Calculated properties

formula	symmetry	theory	result
Ba4SiGeTe4Se4	Pm	r²SCAN+rVV10	unit cell volume (14 atoms) 470.4 Å³; volume per atom 33.60 Å³
LiAlSiS4	C2221	r²SCAN+rVV10	cell volume V 588.8 Å³; number of atoms in the cell 28; volume per atom 21.03 Å³
TiRuCu4	F-43m	PET-MAD-S 1.6 (machine-learned potential)	cell volume V (24 atoms) 298.4 Å³; volume per atom 12.43 Å³
Y2OsSi2	C2/m	r²SCAN	conventional cell volume (20 atoms) 395.2 Å³
InAu2Sb	R-3m	r²SCAN	unit cell volume (hexagonal axes) 274.4 Å³; number of formula units Z 3
Hg2Cd3O5	Cmcm	r²SCAN	cell volume V 581.2 Å³; number of formula units Z 4
In5GaN6	P-4m2	PBEsol	unit cell volume (Z = 1) 177.1 Å³
Mg4ThN4	I4/m	r²SCAN	cell volume V (Z = 2) 233.5 Å³
Cu2PBr	P3m1	PBE+D3(BJ)	cell volume 223.4 Å³; number of atoms in the cell 12; volume per atom 18.62 Å³
Sr6LiMgIn4	C2/m	PBEsol	volume of the conventional unit cell (24 atoms) 788.1 Å³
SnGe2Si2	Imm2	r²SCAN	volume of the unit cell 477.6 Å³; number of formula units Z 4
Ga3Al2BP6	P3m1	PBEsol	cell volume 225.7 Å³; number of atoms in the cell 12
La2ScSi2	Immm	r²SCAN	unit cell volume 257.7 Å³; number of atoms in the cell 10
actinium dihydride	Fm-3m	r²SCAN	conventional cell volume 207.4 Å³; number of atoms in the cell 12; volume per atom 17.28 Å³
strontium metaniobate	P63/mcm	r²SCAN	volume of the unit cell (18 atoms) 260.6 Å³
Ag2NiO2	C2/m	r²SCAN+rVV10	cell volume V 117.6 Å³; number of atoms in the cell 10; volume per atom 11.76 Å³
Ti2TaRh3	P4/mmm	HSEsol	volume of the unit cell (6 atoms) 87.25 Å³
LuHfTaO6	Cm	r²SCANh	unit cell volume 207.5 Å³; number of atoms in the cell 18
AgAl3As2Te2	P-4m2	PET-MAD-S 1.6 (machine-learned potential)	cell volume (8 atoms) 213.1 Å³
Al4BAs4Sb	R3m	PBEsol	volume of the unit cell (hexagonal axes) 668.2 Å³; number of atoms in the cell 30
Y6ZnGeN8	P-42m	PET-OMAD-S (machine-learned potential)	volume of the unit cell (16 atoms) 259.1 Å³
Li6Ba2Au	Cmcm	r²SCAN+rVV10	conventional cell volume 1006 Å³; number of atoms in the cell 36
ThAs2	Pnma	r²SCAN	conventional cell volume 291.4 Å³; number of atoms in the cell 12
Sr2AgBi	Fm-3m	MACE-MPA-0 (machine-learned potential)	volume of the unit cell 532.3 Å³; number of atoms in the cell 16